First-principles data

| compound | symmetry | functional | result |
|---|---|---|---|
| Ga₂AsN | P4̄m2, no. 115 | DFT-r2SCAN | conventional cell volume 65.98 Å³; number of formula units Z 1 |
| Ba₂PtTiO₆ | Fm3̄m, no. 225 | r²SCAN+rVV10 | volume of the unit cell (40 atoms) 510.8 Å³; volume per atom 12.77 Å³ |
| Li2RhIn | F-43m | DFT-r2SCAN | conventional cell volume 245.8 Å³; number of atoms in the cell 16; volume per atom 15.36 Å³ |
| Li3HoP2 | P-3m1 | DFT-r2SCAN | volume of the conventional unit cell 95.28 Å³; number of formula units Z 1 |
| MnPd₂ | C2/m, no. 12 | DFT-PBEsol | conventional cell volume 170.4 Å³; number of atoms in the cell 12; volume per atom 14.20 Å³ |
| rutile tin dioxide | - | CHGNet 0.3.0 (machine-learned potential) | conventional cell volume 75.57 Å³; number of formula units Z 2 |
| V₁₂Co | R3̄m, no. 166 | DFT-r2SCAN | unit-cell volume (hexagonal axes, Z = 3) 525.3 Å³; volume per atom 13.47 Å³ |
| C₂₄H₂₆N₂O₂Si₂ | P1̄, no. 2 | r²SCAN+rVV10 | cell volume V (56 atoms) 571.2 Å³ |
| MoAl₂ | Cmmm, no. 65 | DFT-HSE06 | cell volume (12 atoms) 179.6 Å³ |
| Li₂MgSnTe₄ | I4̄, no. 82 | r²SCAN+rVV10 | cell volume V (Z = 2) 520.6 Å³ |
| Y₃Ga₃Si | Imm2, no. 44 | DFT-r2SCAN | cell volume V (Z = 2) 308.8 Å³ |
| NaAuBi | F-43m | DFT-r2SCAN | unit-cell volume (12 atoms) 309.4 Å³ |
| LaCu₂BiO₂Te₂ | P4mm, no. 99 | DFT-HSE06 | volume of the unit cell 160.4 Å³; number of formula units Z 1; volume per atom 20.04 Å³ |
| K₂CeYSe₄ | P2/m, no. 10 | r²SCAN+rVV10 | unit cell volume 238.8 Å³; number of atoms in the cell 8 |
| CsIF2 | P63/mmc | DFT-PBEsol | unit cell volume 258.0 Å³; number of atoms in the cell 8 |
| Ti₄IrRh₃Sb₄ | P4̄3m, no. 215 | PET-OMAD-S (machine-learned potential) | conventional cell volume 224.6 Å³; number of atoms in the cell 12; volume per atom 18.72 Å³ |
| TaPtGe | P4/nmm, no. 129 | DFT-r2SCAN | cell volume 102.1 Å³; number of formula units Z 2 |
| ZrPt₃S₈ | P3̄m1, no. 164 | rVV10 | volume of the conventional unit cell 241.0 Å³; number of atoms in the cell 12 |
| zinc blende ZnS | F4̄3m, no. 216 | PET-OMAD-S+D3(BJ) (machine-learned potential) | volume of the conventional unit cell (8 atoms) 149.4 Å³ |
| cadmium selenide | Pmmn, no. 59 | r²SCAN+rVV10 | unit cell volume (Z = 6) 367.2 Å³; volume per atom 30.60 Å³ |
| C18H18O4S2 | C2 | r²SCAN+rVV10 | unit-cell volume 803.9 Å³; number of atoms in the cell 84 |
| PdNi₂ | P3̄m1, no. 164 | EAM (force field) | volume of the unit cell 37.44 Å³; number of formula units Z 1 |
| HfTa | Cmmm, no. 65 | DFT-PBE | conventional cell volume 79.88 Å³; number of atoms in the cell 4 |
| Ac₃Fe₂O₉ | P3̄m1, no. 164 | r²SCAN+U | cell volume (Z = 1) 180.0 Å³ |